HSE gives AsGa₂Sb in #8 a calculated minimum direct band gap of 0.711 eV. Experimentally, GaAs0.5Sb0.5 (alloy, F-43m) has a band gap of 0.81 eV.
r²SCAN gives LaY(AsO4)2 in I-4 a frequency of the highest phonon mode of 886 cm⁻¹, a highest zone-centre LO frequency of 886 cm⁻¹, an average phonon frequency ⟨ω⟩ of 387 cm⁻¹, a ΘD from the first moment of the phonon DOS of 743 K, a maximum phonon gap of 223 cm⁻¹ and a phonon zero-point energy EZP of 72.0 meV per atom.
HISS gives CV2 in P-3m1 (-2.4% uniaxial strain along [11-20]) (remark: without LO-TO splitting) a highest phonon wavenumber at q = 0 (without LO–TO splitting) of 751 cm⁻¹.
r2SCAN+rVV10 gives IrS4 in P21/c (at 600 K) a median group speed of heat-carrying modes in the direction of best heat conduction of 2.8 km/s and a median lifetime of phonons carrying heat along the best-conducting direction of 13 ps.
r²SCAN predicts that Cu₉Mg₂Y in #194 has a crystal density of 6.90 g cm⁻³, an energy relative to competing phases of -8 meV per atom, a crystal binding energy relative to isolated atoms of 3.72 eV per atom and a DOS(EF) of 0.41 per eV per atom.
r2SCAN+rVV10 predicts that C4H10K2O12P4Zn2 in P-1 has a single-crystal elastic constant C44 of 19.7 GPa, a single-crystal elastic constant C55 of 27.0 GPa, a single-crystal elastic constant C66 of 26.9 GPa, a single-crystal elastic constant C14 of 3.5 GPa, a single-crystal elastic constant C15 of 0.0 GPa and a single-crystal elastic constant C16 of 2.4 GPa.
HSE predicts that a randomly mixed alloy of Sn₀.₆₁₉Zr₀.₃₈₁O₂ in #136 has a calculated Eg of 3.95 eV.
MACE-MPA-0 (machine-learned potential) gives AlLiPtTi in #216 a longitudinal acoustic velocity (polycrystalline average) of 5.702 km/s, a polycrystalline transverse sound velocity of 3.218 km/s and a θD^el of 437.5 K.
r2SCAN+rVV10 predicts that orthorhombic TiB(001)/trigonal Te(101̄0) has a shortest nearest-neighbor distance across the interface of 2.35 angstrom and an interface dipole potential step ΔV of -0.93 eV.
r2SCAN+SOC gives Pt₄ScSr₂Zn₃ in #115 an electronic density of states near the Fermi level (within about 0.4 eV) of 0.400 states/eV per atom.
HSE06 + SOC predicts that BaCa₂Te₃ in #164 has an intrinsic carrier concentration at 900 K of 6.3e+14 cm^-3.
r²SCAN predicts that Ho₃O₆Sc in #148 has a phonon thermal conductivity κph in the direction where it is highest, from the Boltzmann equation with r2SCAN at room temperature of 12.96 W m-1 K-1 and a relative increase in r²SCAN κ_lat at room temperature on removing phonon-isotope scattering of 0.01 %.
HSE06 + SOC predicts that holes in Ag₂CdSe₂SnTe₂ in #42 has a thermopower at 600 K for a doping level of 1e+18 cm⁻³ of 325 μV/K, a thermopower at 600 K for a doping level of 1e+19 cm⁻³ of 346 μV/K, a thermopower at 600 K for a doping level of 1e+20 cm⁻³ of 191 μV/K and a thermopower at 600 K for a doping level of 1e+21 cm⁻³ of 86 μV/K.
r²SCAN predicts that ScYZn₃ in #12 has a real permittivity ε′ at 633 nm of -8.9 and an imaginary part of the dielectric constant at a wavelength of 633 nm of 18.
r2SCAN+rVV10 gives amorphous Zr₀.₉Al₀.₁O₁.₃N₀.₄₃₃ (remark: a learned potential made the glass; this method failed its lab check; its conductivities tend to be low) a thermal conductivity at 100 K from Allen-Feldman theory of 0.492 W m-1 K-1, a thermal conductivity at 150 K from Allen-Feldman theory of 0.703 W m-1 K-1, a thermal conductivity at 200 K from Allen-Feldman theory of 0.853 W m-1 K-1, a thermal conductivity at 250 K from Allen-Feldman theory of 0.958 W m-1 K-1, a thermal conductivity at 400 K from Allen-Feldman theory of 1.12 W m-1 K-1 and a thermal conductivity at 500 K from Allen-Feldman theory of 1.17 W m-1 K-1.
r²SCAN gives Si on Hf's site next to Zr on Hf's site in monoclinic HfO2 in P21/c an association energy (positive if bound) for Si_{Hf}• + Zr_{Hf}× ⇌ (Si_{Hf}–Zr_{Hf})• of 0.03 eV, an association energy (positive if bound) for Si_{Hf}× + Zr_{Hf}× ⇌ (Si_{Hf}–Zr_{Hf})× of 0.03 eV and an association energy (positive if bound) for Si_{Hf}′ + Zr_{Hf}× ⇌ (Si_{Hf}–Zr_{Hf})′ of 0.01 eV.
HSE predicts that a cobalt–carbon defect pair (Coᵢ–C_{Si}) in Si has a total magnetization for charge state q = +1 of 2 μ_B and a total magnetization for charge state q = 0 of 1 μ_B.
r²SCAN predicts that the (331) surface of BHg₂Pd₆ in #225 has a surface formation energy of 1.32 J/m^2.
r2SCAN + SOC gives Y3TiFe8 in R3m an E_MCA of 0.0028 meV per magnetic atom and a spin magnetization μ₀M of 0.84 T.
r2SCAN+rVV10 gives a neutral cadmium-site vacancy (V_{Cd}) (site 2 of 5) in Cd₅PbS₂Se₄ in #8 (36-atom cell, from the pure elements) (remark: doubtful: it includes the strain energy of another functional's geometry) an E_form of 2.25 eV.
r²SCAN gives AuBiC₂Zr₄ in #187 a minimum Zr–C interatomic distance of 2.32 angstrom, a minimum Zr–Au interatomic distance of 2.95 angstrom and a minimum Zr–Bi interatomic distance of 3.13 angstrom.
r²SCAN predicts that C₄Cr₅N in #38 has a magnetization M of 0.00 μB per atom.
r2SCAN+rVV10 predicts that Bi(0001) on a fluorite-type CaF₂(111) substrate (remark: this method failed a lab check: a work of adhesion's change between two substrates) has a separation work of 0.20 J/m^2, a work of adhesion (capped at twice the metal surface energy) of 0.20 J/m^2 and a Young's contact angle of 110 degrees.
r²SCAN predicts that Si(PO4)(OH) in C2/c has an E_hull of 16 meV per atom, a crystal binding energy relative to isolated atoms of 5.40 eV per atom and a crystal density of 3.30 g cm⁻³.